First-principles data

Calculations on Cs3Ca3H2Br7 in P4/mmm with r2SCAN+rVV10 yield a net moment of 0.00 μB/formula unit.
Calculations on Cr6Al2GaC3 in C2/m with HSE06 hybrid DFT (remark: another spin order may be lower) yield a total magnetic moment per formula unit of 16.89 μB.
With r2SCAN meta-GGA, we obtain for Rh$_2$CoPtAl$_4$ in Cmmm (remark: another spin order may be lower) a net moment of 1.25 μB/formula unit.
Calculations on Ti$_4$NbO$_5$ in C2/m with r2SCAN meta-GGA yield a net moment per formula unit of 0.00 μB.
With r2SCAN meta-GGA, we obtain for Y$_{11}$Mg$_9$Ni$_4$ in Cmmm a total magnetic moment of 1.10 μB per formula unit.
Calculations on Fe$_2$GeSi in P2$_1$ with DFT (PBE) (remark: other calculations of this phase find no net moment) yield a magnetic moment per formula unit of 2.01 μB.
With r2SCAN meta-GGA, we obtain for Mn$_6$FeCo$_5$ in Immm a total magnetic moment of 23.07 μB/formula unit.
Calculations on Ba$_4$Pt$_2$HfTiO$_{12}$ in R$\bar{3}$m with r2SCAN+rVV10 yield a magnetic moment of 0.00 μB/formula unit.
Calculations on Ba$_3$MnTi$_2$O$_8$ in P$\bar{3}$m1 with r2SCAN+U yield a net moment per formula unit of 5.00 μB.
Calculations on In$_3$TiSn$_2$O$_6$ in C2/c with r2SCAN meta-GGA (remark: another spin order may be lower) yield a total magnetic moment of 0.85 μB per formula unit.
Calculations on perovskite EuTiO$_3$ in Pm$\bar{3}$m with DFT (PBEsol) (remark: other calculations of this phase find no net moment) yield a total spin moment of 6.82 μB/formula unit.
With r2SCAN meta-GGA, we obtain for LiNbO3-type ZnTiO3 in R3c a net magnetic moment of 0.00 μB per formula unit.
Calculations on PoO$_2$ in Fm$\bar{3}$m with HSE06 hybrid DFT yield a net magnetic moment of 0.00 μB/formula unit.
With r2SCAN+rVV10, we obtain for Au2I3Cl in P-1 a total magnetic moment of 0.00 μB/formula unit.
Calculations on Zr$_3$Ti$_2$Mn$_3$ in Cm with r2SCAN meta-GGA yield a magnetic moment of 0.62 μB per formula unit.
With r2SCAN meta-GGA, we obtain for Bi6As10O23 in P1 a magnetic moment of 0.00 μB/formula unit.
With r2SCAN meta-GGA, we obtain for NaVO3 in R-3 a net magnetic moment of 0.00 μB/formula unit.
With r2SCAN+U, we obtain for KMnVO4 in R3c a total magnetic moment of 0.00 μB/formula unit.
With HSEsol, we obtain for CsPb$_{26}$Se$_{26}$F in Fm$\bar{3}$m a net moment per formula unit of 0.00 μB.
With revPBE, we obtain for Ru3Fe3S8 in R-3m (remark: another spin order may be lower) a total magnetic moment of 5.64 μB per formula unit.
With SCAN+rVV10, we obtain for FePt$_2$Ni in P2/m (remark: another spin order may be lower) a total spin moment per formula unit of 4.63 μB.
Calculations on Sr$_3$Cr$_2$S$_8$ in R$\bar{3}$m with HLE17 (remark: another spin order may be lower) yield a magnetic moment per formula unit of 2.00 μB.
With r2SCAN meta-GGA, we obtain for Cs$_2$Pt$_3$Te$_2$O$_{12}$ in P$\bar{1}$ a magnetic moment of 0.00 μB per formula unit.
Calculations on Rh$_2$Zn$_3$ in P4/m with r2SCAN meta-GGA yield a total magnetic moment of 0.00 μB per formula unit.
Calculations on Mg3GeTe in P4/nmm with r2SCAN+rVV10 yield a net magnetic moment of 0.00 μB per formula unit.
With DFT (PBEsol), we obtain for MgB$_2$C$_2$ in Cmce a total spin moment per formula unit of 0.00 μB.
Calculations on CoIn$_2$TiO$_6$ in P$\bar{6}$m2 with DFT (PBEsol) (remark: another spin order may be lower) yield a net moment of 1.21 μB/formula unit.
Calculations on HgGa2S2 in P-6m2 with r2SCAN+rVV10 yield a total magnetic moment of 0.00 μB per formula unit.
Calculations on NiCu$_3$Au$_4$ in P4/mmm with r2SCAN meta-GGA yield a net moment per formula unit of 0.00 μB.
Calculations on MnCoAl$_4$O$_8$ in F$\bar{4}$3m with DFT (PBEsol) (remark: not the ground state) yield a net magnetisation per formula unit of 8.00 μB.
With r2SCAN meta-GGA, we obtain for NbPSe in Immm a total spin moment of 0.00 μB per formula unit.
With DFT (PBEsol), we obtain for MnFe$_2$Co$_3$ in C2/m (remark: another spin order may be lower) a total magnetic moment of 12.57 μB/formula unit.